* In<sub>5</sub>B<sub>2</sub>AsSb<sub>6</sub> [R3m]: PET-OMat-S (machine-learned potential) volume of the unit cell (hexagonal axes, 42 atoms) 1262 Å³, volume per atom 30.04 Å³
* TaNiO<sub>4</sub> [I4<sub>1</sub>md]: r²SCAN+U volume of the unit cell (Z = 4) 257.5 Å³
* Co<sub>3</sub>Te<sub>4</sub> [Fd-3m]: PBE unit cell volume (56 atoms) 1177 Å³, volume per atom 21.02 Å³
* calcite-type InBO<sub>3</sub>: PET-OMat-S (machine-learned potential) volume of the conventional unit cell (hexagonal axes, 30 atoms) 326.9 Å³, volume per atom 10.90 Å³